DFT results

Task: estimate the r2SCAN meta-GGA result for triclinic TbMoO₄Br (P1̄).
Answer: CBM effective mass 1.70 m_0

Q: What does r²SCAN+rVV10 give for the (011) surface of Li2Cr2O7 (C2/c) (remark: about 0.5 eV less on a face of like energy)?
A: The surface semi-local DFT electron affinity (EA) is 5.81 eV and the surface semilocal ionization energy is 8.45 eV.

Q: What does r2SCAN meta-GGA give for monoclinic Na₄CuTeO₆ (C2/c)?
A: The ΔE_hull is 0.0 meV atom⁻¹, the cohesive energy is 3.86 eV per atom, the ρ_calc is 4.45 g/cm3 and the formation energy per atom including spin-orbit coupling is -1.557 eV per atom.

Q: What does r²SCAN+U+rVV10 give for monoclinic VSCl (C2/m)?
A: The mean atomic volume is 20.2 Å3/atom.

Task: estimate the r²SCANh result for triclinic CdSnP₈ (P1̄).
Answer: calculated minimum vertical gap between the valence and conduction bands 0.67 eV, ρ_calc 3.62 g/cm3 and formation energy with respect to competing phases 93 meV atom⁻¹

Q: What does r2SCAN meta-GGA give for tetragonal ScWRh₆ (P4/mmm)?
A: The reflection dip wavelength λ_dip is 460 nm and the reflectance at the dip minimum is 62 %.

Q: What does r2SCAN meta-GGA give for hexagonal Sc₄ZnSnN₂ (P6̄m2)?
A: The Bader partial charge averaged over Sc sites is 1.60 e, the Bader partial charge averaged over Zn sites is -1.30 e, the Bader partial charge averaged over Sn sites is -1.11 e and the Bader partial charge averaged over N sites is -2.00 e.

Q: What does r²SCAN+rVV10 give for orthorhombic HgZn₃Te₄ (Pmn2₁) (300 K)?
A: The size of cubic forces relative to harmonic forces in per cent for classical thermal motion is 23, the % of heat-carrying phonon scattering from 4ph processes is 23 and the percentage contribution of tunneling to thermal conductivity is 4.